r²SCAN gives KTh2(PO4)3 [C2/c] an electrons per atom (filled shells, K 3p) of 6.0, a band centre from the valence band top (filled shells, K 3p) of -10.87 eV, an electrons per atom (filled shells, Th 6d) of 1.3, a band centre from the valence band top (filled shells, Th 6d) of -3.76 eV, an electrons per atom (filled shells, Th 5f) of 0.5 and a band centre from the valence band top (filled shells, Th 5f) of -2.42 eV. r2SCAN+rVV10 predicts that C₁₂H₁₀Cl₂N₂S₂ [#14] has an electrons per atom (filled shells, C 2p) of 2.7, a band centre from the valence band top (filled shells, C 2p) of -5.10 eV, an electrons per atom (filled shells, H 1s) of 0.7, a band centre from the valence band top (filled shells, H 1s) of -5.83 eV, an electrons per atom (filled shells, N 2p) of 3.6 and a band centre from the valence band top (filled shells, N 2p) of -3.12 eV. r2SCAN+rVV10 gives LaY₃Te₆ [#11] an electrons per atom (filled shells, Te 5p) of 4.6 and a band centre from the valence band top (filled shells, Te 5p) of -2.37 eV. r²SCAN gives TiIn₂ [#65] an electrons per atom (filled shells, Ti 3d) of 3.0, a band centre from the Fermi level (filled shells, Ti 3d) of -1.38 eV, an electrons per atom (filled shells, In 5s) of 1.1, a band centre from the Fermi level (filled shells, In 5s) of -6.13 eV, an electrons per atom (filled shells, In 5p) of 2.2 and a band centre from the Fermi level (filled shells, In 5p) of -3.69 eV. r²SCAN gives CsBS₃O₁₁ [#14] an electrons per atom (filled shells, Cs 5p) of 6.0, a band centre from the valence band top (filled shells, Cs 5p) of -4.52 eV, an electrons per atom (filled shells, B 2p) of 1.1, a band centre from the valence band top (filled shells, B 2p) of -7.52 eV, an electrons per atom (filled shells, S 3p) of 1.4 and a band centre from the valence band top (filled shells, S 3p) of -6.36 eV. r²SCAN gives BaPtSi₂ [#166] an electrons per atom (filled shells, Ba 5p) of 6.0, a band centre from the Fermi level (filled shells, Ba 5p) of -13.56 eV, an electrons per atom (filled shells, Pt 5d) of 9.0, a band centre from the Fermi level (filled shells, Pt 5d) of -4.27 eV, an electrons per atom (filled shells, Si 3p) of 3.1 and a band centre from the Fermi level (filled shells, Si 3p) of -3.38 eV. r²SCAN predicts that Sr2Pt4GeSi3 [P-4m2] has an electrons per atom (filled shells, Si 3p) of 3.0 and a band centre from the Fermi level (filled shells, Si 3p) of -3.83 eV. r²SCAN predicts that Y2TiIr4Si3 [P-4m2] has an electrons per atom (filled shells, Si 3p) of 2.9 and a band centre from the Fermi level (filled shells, Si 3p) of -4.25 eV. r²SCAN predicts that CePtAl₂ [#63] has an electrons per atom (filled shells, Al 3p) of 2.1 and a band centre from the Fermi level (filled shells, Al 3p) of -2.91 eV. r²SCAN predicts that Sc₂HfPt₂ [#127] has an electrons per atom (filled shells, Sc 3d) of 1.7, a band centre from the Fermi level (filled shells, Sc 3d) of -2.59 eV, an electrons per atom (filled shells, Hf 5d) of 3.0, a band centre from the Fermi level (filled shells, Hf 5d) of -2.26 eV, an electrons per atom (filled shells, Pt 5d) of 9.0 and a band centre from the Fermi level (filled shells, Pt 5d) of -4.06 eV. r²SCAN gives Re2C [P63/mmc] an electrons per atom (filled shells, Re 5d) of 5.5, a band centre from the Fermi level (filled shells, Re 5d) of -3.73 eV, an electrons per atom (filled shells, C 2p) of 3.3 and a band centre from the Fermi level (filled shells, C 2p) of -5.46 eV. r²SCAN gives CsGaH4 [P42/nmc] an electrons per atom (filled shells, H 1s) of 1.2 and a band centre from the valence band top (filled shells, H 1s) of -1.23 eV.